RbBaLuF6 [P-6] by HSE06 hybrid DFT → unit cell volume 139.5 Å³, number of formula units Z 1, volume per atom 15.50 Å³
Ge2Bi2STe4 [Cm] by DFT-LDA → unit cell volume 540.6 Å³, number of formula units Z 2
Ga2TeSe [P4/mmm, tetragonal] by PET-MAD-S 1.6 (machine-learned potential) → unit cell volume 92.47 Å³, number of formula units Z 1, volume per atom 23.12 Å³
Tl8Sb3S9 [Cm] by r2SCAN+rVV10 → unit cell volume (40 atoms) 1128 Å³
Sr2ScO4 [I4/mmm, tetragonal] by LAK → unit cell volume 216.2 Å³, number of atoms in the cell 14
CsRbCa2P2 [P4mm, tetragonal] by TPSS → unit cell volume (6 atoms) 206.9 Å³
CuGa4As3S2 [I-4m2, tetragonal] by r2SCAN meta-GGA → unit cell volume (20 atoms) 421.4 Å³
MgRhAl2 [Cmcm, orthorhombic] by r2SCAN meta-GGA → unit cell volume 267.2 Å³, number of atoms in the cell 16
cubic barium chloride by DFT-LDA → unit cell volume (Z = 4) 366.2 Å³
PdZrF6 [R-3] by r2SCAN meta-GGA → unit cell volume (hexagonal axes) 371.3 Å³, number of atoms in the cell 24
K2NiVCl6 [I4/m, tetragonal] by r2SCAN+rVV10 → unit cell volume 447.4 Å³, number of atoms in the cell 20, volume per atom 22.37 Å³
Ti3NbN2 [Imm2, orthorhombic] by PET-OMat-S (machine-learned potential) → unit cell volume 157.2 Å³, number of formula units Z 2